compound	symmetry	system	method	remark	result
Sc3GaO6	No. 148	Zr substitutional on Sc (Zr_Sc)	HSE	further charges may be stable	(0/+) defect level above the top of the valence band 5.68 eV; (0/+) defect level below the bottom of the conduction band 0.59 eV
CsTaMoO6	Imma	-	r²SCAN	-	splitting of the top two valence bands 0.00 eV
Ba2NbO4	I4/mmm	-	r²SCAN	-	bulk elastic modulus 122 GPa
Hf2N2Se	No. 164	-	r²SCAN	-	Pugh ratio (K/G) 1.91; longitudinal sound velocity v_L 5.27 km/s; transverse wave speed c_T 2.93 km/s; average elastic wave velocity v_m 3.26 km/s; Debye temperature (Θ_D) 394 K; κ_L,min 1.0 W m-1 K-1